Crystal & Theory & Remark & Result \\
\hline
YGe (111) (Cmcm)/ZnCl$_{2}$ (100) (Pna2$_{1}$) & r²SCAN+rVV10 & this method failed a lab check: work of separation & work of separation 1.14 J/m² \\
VRh$_{3}$ (100) (Pm$\bar{3}$m)/TiO$_{2}$ (112) (I4$_{1}$/amd) & r²SCAN+rVV10 & this method failed a lab check: work of separation & work of separation 2.52 J/m² \\
Os(0001) on Ti-ended PbTiO3(100) (tetragonal perovskite structure) & r²SCAN+rVV10 & this method failed a lab check: a work of adhesion's change between two substrates & work of separation 1.92 J/m²; work of adhesion (at most twice the metal's surface energy) 1.92 J/m²; contact angle 118 degrees \\
LaSF (001) (P4/nmm)/GaP (100) (F$\bar{4}$3m), fit 2 & r²SCAN+rVV10 & - & work of separation 0.899 J/m²; shortest distance across 2.61 Å; interface dipole -0.245 eV \\
P213 RhSi(100) on Cm AlGa3N4(010) [wurtzite (11-20)] & r²SCAN+rVV10 & this method failed a lab check: work of separation & work of separation 1.87 J/m² \\
Pd$_{7}$Se$_{4}$ (100) (P2$_{1}$2$_{1}$2)/SnO (001) (P4/nmm) & r²SCAN+rVV10 & this method failed a lab check: work of separation & work of separation 1.39 J/m² \\
P63/mmc WS2(0001) on R-3 Y6WO12(11-20) & r²SCAN+rVV10 & - & work of separation 0.439 J/m²; shortest distance across 2.92 Å; interface dipole 0.366 eV \\
F-43m SiGe(110) on F-43m SiC(110) & r²SCAN+rVV10 & - & work of separation 3.01 J/m²; shortest distance across 1.88 Å; interface dipole 0.19 eV \\
NaF (100) (Fm$\bar{3}$m)/KCl (100) (Fm$\bar{3}$m) & r²SCAN+rVV10 & - & work of separation 0.228 J/m²; shortest distance across 2.78 Å; interface dipole -0.724 eV \\
Fm-3m MgO(100) on P4/nmm SnO(001) & r²SCAN+rVV10 & - & work of separation 0.29 J/m²; shortest distance across 3.53 Å; interface dipole -0.33 eV \\
YRh$_{2}$ (100) (Fd$\bar{3}$m)/WO$_{3}$ (001) (P4/nmm) & r²SCAN+rVV10 & this method failed a lab check: work of separation & work of separation 2.90 J/m² \\
P63/mmc Lu(0001) on P63/mmc MoS2(0001), fit 2 & r²SCAN+rVV10 & this method failed a lab check: work of separation & work of separation 1.91 J/m² \\
Pd(111) on YF3(001) (β-YF3 structure) & r²SCAN+rVV10 & this method failed a lab check: a work of adhesion's change between two substrates & work of separation 0.72 J/m²; work of adhesion (at most twice the metal's surface energy) 0.72 J/m²; contact angle 128 degrees \\
Fm-3m K2Te(110) on I-42d CuGaSe2(110) & r²SCAN+rVV10 & - & work of separation 0.562 J/m²; shortest distance across 2.69 Å; interface dipole -2.25 eV \\
TaSe$_{3}$ (001) (P2$_{1}$/m)/HgIn (01$\bar{1}$2) (R$\bar{3}$m) & r²SCAN+rVV10 & - & work of separation 0.703 J/m²; shortest distance across 2.76 Å; contact potential 1.63 eV \\
CuZn (110) on a WC-ended W$_{2}$C (110) substrate & r²SCAN+rVV10 & - & work of separation 3.23 J/m²; work of adhesion (at most twice the metal's surface energy) 3.23 J/m²; contact angle 0 degrees; spacing 1.53 Å \\
Fm-3m Al(110) on Pnma GdGaO3(001) & r²SCAN+rVV10 & this method failed a lab check: work of separation & work of separation 1.93 J/m² \\
BeSe (110) (F$\bar{4}$3m)/GdTaO$_{4}$ (001) (P2/c) & r²SCAN+rVV10 & - & work of separation 1.15 J/m²; shortest distance across 1.50 Å; interface dipole 0.46 eV \\
Hf$_{3}$Al$_{3}$C$_{5}$ (0001) (P6$_{3}$/mmc)/CuTe (001) (Pmmn) & r²SCAN+rVV10 & - & work of separation 1.48 J/m²; shortest distance across 2.74 Å; contact potential -1.45 eV \\
Fm-3m NaCl(100) on P-4m2 InGaP2(100) [zincblende (110)], fit 2 & r²SCAN+rVV10 & - & work of separation 0.365 J/m²; shortest distance across 2.82 Å; interface dipole -1.33 eV \\
Gd$_{2}$BiO$_{2}$ (103) (I4/mmm)/ZrN (100) (Fm$\bar{3}$m) & r²SCAN+rVV10 & - & work of separation 1.48 J/m²; shortest distance across 2.12 Å; contact potential 1.55 eV \\
Pnma Ni2Si(001) on I4/mmm NbPd3(112) & r²SCAN+rVV10 & - & work of separation 3.94 J/m²; shortest distance across 2.33 Å; contact potential 0.10 eV \\
HfTe$_{2}$ (0001) (P$\bar{3}$m1)/ZrRu (111) (Pm$\bar{3}$m) & r²SCAN+rVV10 & - & work of separation 1.85 J/m²; shortest distance across 2.64 Å; contact potential 0.769 eV \\
Sb$_{2}$S$_{3}$ (100) (Pnma)/Si (110) (Fd$\bar{3}$m), fit 2 & r²SCAN+rVV10 & - & work of separation 1.15 J/m²; shortest distance across 2.16 Å; interface dipole -0.677 eV \\